Formula, Theory, Shortest interfacial contact distance [angstrom], Interface dipole Δ [eV]
P6/mmm ThIr5(0001) on Pnma GeSe(100), r²SCAN+rVV10, 2.36, 1.24